Calculated properties

Task: estimate the HSE06+SOC result for n-type conduction in Sr7Zr(BO3)6 (space group R-3).
Answer: absolute Seebeck coefficient S(T = 300 K) at doping level N = 1e+18 cm⁻³ -512 μV K⁻¹, absolute Seebeck coefficient S(T = 300 K) at doping level N = 1e+19 cm⁻³ -316 μV K⁻¹, absolute Seebeck coefficient S(T = 300 K) at doping level N = 1e+20 cm⁻³ -140 μV K⁻¹ and absolute Seebeck coefficient S(T = 300 K) at doping level N = 1e+21 cm⁻³ -29 μV K⁻¹

Q: What does HSE06+SOC give for n-type conduction in AgCu2TaS4 (space group P-42m)?
A: The absolute Seebeck coefficient S(T = 300 K) at doping level N = 1e+18 cm⁻³ is -528 μV K⁻¹, the absolute Seebeck coefficient S(T = 300 K) at doping level N = 1e+19 cm⁻³ is -332 μV K⁻¹, the absolute Seebeck coefficient S(T = 300 K) at doping level N = 1e+20 cm⁻³ is -157 μV K⁻¹ and the absolute Seebeck coefficient S(T = 300 K) at doping level N = 1e+21 cm⁻³ is -82 μV K⁻¹.

Task: estimate the r2SCAN+SOC result for holes in LiBaAlF6 (space group P2_1/c) (remark: The holes are so heavy that they may hop rather than move in bands, which the calculation assumes).
Answer: absolute Seebeck coefficient S(T = 300 K) at doping level N = 1e+18 cm⁻³ 844 μV K⁻¹, absolute Seebeck coefficient S(T = 300 K) at doping level N = 1e+19 cm⁻³ 646 μV K⁻¹, absolute Seebeck coefficient S(T = 300 K) at doping level N = 1e+20 cm⁻³ 448 μV K⁻¹ and absolute Seebeck coefficient S(T = 300 K) at doping level N = 1e+21 cm⁻³ 249 μV K⁻¹

Task: estimate the r2SCAN+SOC result for holes in HgZnS2 (space group P-4m2) (remark: The undoped crystal's own electrons and holes change the coefficient by 10 μV/K or more up to 10¹⁸ per cm³ at 900 K, and the second set's often at heavier doping and lower temperature too. Those values hang on the gap, and on giving electrons and holes the same relaxation time. r2SCAN usually makes a gap too narrow. HSE06 gives these bands a gap of 1.54 eV).
Answer: absolute Seebeck coefficient S(T = 300 K) at doping level N = 1e+18 cm⁻³ 523 μV K⁻¹, absolute Seebeck coefficient S(T = 300 K) at doping level N = 1e+19 cm⁻³ 328 μV K⁻¹, absolute Seebeck coefficient S(T = 300 K) at doping level N = 1e+20 cm⁻³ 148 μV K⁻¹ and absolute Seebeck coefficient S(T = 300 K) at doping level N = 1e+21 cm⁻³ 53 μV K⁻¹

Task: estimate the r2SCAN+SOC result for n-type conduction in Zn4OS3 (space group P-43m).
Answer: absolute Seebeck coefficient S(T = 300 K) at doping level N = 1e+18 cm⁻³ -289 μV K⁻¹, absolute Seebeck coefficient S(T = 300 K) at doping level N = 1e+19 cm⁻³ -118 μV K⁻¹ and absolute Seebeck coefficient S(T = 300 K) at doping level N = 1e+20 cm⁻³ -32 μV K⁻¹

Task: estimate the HSE06+SOC result for n-type conduction in argyrodite Li6O(PO4)Br.
Answer: absolute Seebeck coefficient S(T = 300 K) at doping level N = 1e+18 cm⁻³ -414 μV K⁻¹, absolute Seebeck coefficient S(T = 300 K) at doping level N = 1e+19 cm⁻³ -223 μV K⁻¹ and absolute Seebeck coefficient S(T = 300 K) at doping level N = 1e+20 cm⁻³ -74 μV K⁻¹

Q: What does r2SCAN+SOC give for holes in BaAs2P (space group C2/m) (remark: The undoped crystal's own electrons and holes change the coefficient by 10 μV/K or more up to 10¹⁸ per cm³ at 600 K and up to 10¹⁹ at 900 K, and the second set's often at heavier doping and lower temperature too. Those values, of which some even have their sign reversed, hang on the gap, and on giving electrons and holes the same relaxation time. r2SCAN usually makes a gap too narrow. HSE06 gives these bands a gap of 0.91 eV)?
A: The absolute Seebeck coefficient S(T = 300 K) at doping level N = 1e+18 cm⁻³ is 487 μV K⁻¹, the absolute Seebeck coefficient S(T = 300 K) at doping level N = 1e+19 cm⁻³ is 290 μV K⁻¹, the absolute Seebeck coefficient S(T = 300 K) at doping level N = 1e+20 cm⁻³ is 111 μV K⁻¹ and the absolute Seebeck coefficient S(T = 300 K) at doping level N = 1e+21 cm⁻³ is 52 μV K⁻¹.

Task: estimate the HSE06+SOC result for holes in NbFeSb half-Heusler.
Answer: absolute Seebeck coefficient S(T = 300 K) at doping level N = 1e+18 cm⁻³ 657 μV K⁻¹, absolute Seebeck coefficient S(T = 300 K) at doping level N = 1e+19 cm⁻³ 460 μV K⁻¹, absolute Seebeck coefficient S(T = 300 K) at doping level N = 1e+20 cm⁻³ 266 μV K⁻¹ and absolute Seebeck coefficient S(T = 300 K) at doping level N = 1e+21 cm⁻³ 101 μV K⁻¹